compound & symmetry & method & remark & magnetic moment [μB/formula unit] \\
\hline
FeSeO$_{4}$ & Cmcm & r²SCAN & not the ground state & 4.00 \\
Ni$_{3}$CoCr & Cm & r²SCAN & doubtful: the cells may be in different spin or electronic states, so their differences needn't come from the stated change; another spin order may be lower & 5.25 \\
Mg$_{5}$CaSb$_{4}$ & P$\bar{3}$m1 & r²SCAN+rVV10 & - & 0.00 \\
NASICON-type MnTi$_{4}$P$_{6}$O$_{24}$ & - & r²SCAN+U & the magnetic order is undecided & 5.00 \\
V$_{5}$P$_{6}$ & Cmmm & SOGGA & another spin order may be lower & 1.01 \\
Ta$_{4}$Cu$_{2}$O$_{11}$ & C2 & r²SCAN+U & - & 0.00 \\
antiperovskite RhMn$_{3}$N & - & r²SCAN & - & 0.00 \\
UICl$_{2}$ & Cmcm & r²SCAN+rVV10 & - & 3.0 \\